DFT results

Calculations on Ta5Cu in P4/mmm with BEEF-vdW yield a unit cell volume of 104.3 Å³ and a number of formula units Z of 1. Calculations on Ga5AlP4As2 in Pmm2 with PET-OMat-S (machine-learned potential) yield a unit cell volume (12 atoms) of 261.4 Å³. Calculations on Ru2GeSi in P4/mmm with GGA-PBE yield a unit cell volume of 53.67 Å³, a number of formula units Z of 1 and a volume per atom of 13.42 Å³. With r²SCAN, we obtain for rutile-type magnesium dihydride a unit cell volume (6 atoms) of 60.48 Å³ and a volume per atom of 10.08 Å³. Calculations on Nd2Hf2O7 in Fd-3m with r²SCAN yield a unit cell volume (Z = 8) of 1215 Å³. Calculations on Ti3VC2Sn2 in P3m1 with GGA-PBEsol yield a unit cell volume of 113.4 Å³ and a number of formula units Z of 1. With GGA-PBEsol, we obtain for AgInSnTe2Se2 in P1 a unit cell volume of 211.7 Å³ and a number of atoms in the cell of 7. Calculations on hawleyite (cadmium monosulfide) with GGA-PBE yield a unit cell volume (Z = 4) of 209.2 Å³. With DFT-LDA, we obtain for Ni4Al3Ge in Im-3m a unit cell volume (Z = 2) of 184.0 Å³ and a volume per atom of 11.50 Å³. Calculations on Ca3GeAs4 in Pnma with r2SCAN+rVV10 yield a unit cell volume (Z = 4) of 782.4 Å³. With PET-OMAD-S (machine-learned potential), we obtain for Zn2SSe in R3m a unit cell volume (hexagonal axes, 12 atoms) of 249.0 Å³. Calculations on Hf4CO in Cmmm with GGA-PBEsol yield a unit cell volume (Z = 2) of 185.7 Å³. Calculations on Y2ScGaN4 in Pmmm with MACE-MPA-0+D3(BJ) (machine-learned potential) yield a unit cell volume of 101.6 Å³ and a number of formula units Z of 1. Calculations on Li2Al4NbVN8 in P2_1 with r²SCAN yield a unit cell volume of 705.9 Å³, a number of atoms in the cell of 64 and a volume per atom of 11.03 Å³. Calculations on CsAlSb4 in Pnma with r2SCAN+rVV10 yield a unit cell volume (24 atoms) of 857.0 Å³. Calculations on Y3Ir2Ge4 in C2/m with r²SCAN yield a unit cell volume of 356.0 Å³ and a number of atoms in the cell of 18. With r²SCAN, we obtain for Li2Ta2AlN2 in P6_3/mmc a unit cell volume (14 atoms) of 160.3 Å³. Calculations on RbMnPtF5 in Imma with PBE+U yield a unit cell volume of 550.4 Å³, a number of formula units Z of 4 and a volume per atom of 17.20 Å³. Calculations on cubic caesium tin chloride in Pm-3m with r2SCAN+rVV10 yield a unit cell volume (5 atoms) of 168.2 Å³. Calculations on Nd2Ni2Ag in Cmmm with r²SCAN yield a unit cell volume (Z = 2) of 209.4 Å³ and a volume per atom of 20.94 Å³. Calculations on Co4CuAgAl4 in Pm with EAM (force field) (remark: doubtful: it relaxed to a cell whose proportions differ from the given one's by over 8%) yield a unit cell volume of 139.9 Å³ and a number of formula units Z of 1. Calculations on MgZn2O3 in I4/mmm with DFT-LDA yield a unit cell volume (12 atoms) of 111.7 Å³. With r2SCAN+D3(BJ), we obtain for BaSrH2N2 in Amm2 a unit cell volume of 196.9 Å³ and a number of atoms in the cell of 12. Calculations on HfIrCuIn in F-43m with optPBE-vdW yield a unit cell volume of 275.3 Å³, a number of formula units Z of 4 and a volume per atom of 17.20 Å³. With r²SCAN, we obtain for indium trifluoride (InF3) in R-3c (remark: doubtful: the pseudopotential, basis or grid may have caused an error) a unit cell volume (hexagonal axes, 24 atoms) of 350.5 Å³. Calculations on Pt7Co in Fm-3m with HISS (remark: doubtful) yield a unit cell volume (32 atoms) of 474.9 Å³. With r²SCAN, we obtain for antiperovskite La3CSn a unit cell volume (Z = 1) of 142.4 Å³ and a volume per atom of 28.48 Å³. With HISS, we obtain for Na2NiZnO4 in P2/m a unit cell volume (8 atoms) of 78.99 Å³. With GGA-PBEsol, we obtain for Ca2PbBiO6 in R3 a unit cell volume (hexagonal axes) of 436.2 Å³, a number of atoms in the cell of 30 and a volume per atom of 14.54 Å³. With r²SCAN, we obtain for HfCo6Si6 in P6/mmm a unit cell volume of 152.1 Å³ and a number of atoms in the cell of 13. With HSE12, we obtain for SrCaMg4Si2Sn2 in Amm2 a unit cell volume (20 atoms) of 493.5 Å³. With GGA-PBEsol, we obtain for Ba4CaHgBi4 in I222 a unit cell volume (20 atoms) of 796.0 Å³.